Calculated properties

zinc telluride [No. 186] by Stillinger-Weber (force field) -> cell volume V 340.7 Å³, number of formula units Z 6
SrBaNH [No. 160] by HSE06 -> cell volume V (hexagonal axes) 261.2 Å³, number of formula units Z 3